Formula; Symmetry; Theory; Bulk modulus [GPa]
YHfCu2Ga2; P-6m2, No. 187; r2SCAN; 107